First-principles data

barium silver sulfide (BaAg<sub>2</sub>S<sub>2</sub>) (I4<sub>1</sub>/amd); HSE06 hybrid DFT; volume of the unit cell (Z = 4) 542.8 Å³; volume per atom 27.14 Å³
LiCdVO<sub>4</sub> (lithium cadmium vanadate) (Pc); r2SCAN meta-GGA; volume of the unit cell 199.6 Å³; number of atoms in the cell 14
barium platinum arsenide (BaPt<sub>2</sub>As) (I-42d); HSE06 hybrid DFT; volume of the unit cell 443.1 Å³; number of formula units Z 4; volume per atom 27.69 Å³
Li<sub>3</sub>NbS<sub>3</sub>Te (R3m); DFT-LDA; volume of the unit cell (hexagonal axes, Z = 3) 645.8 Å³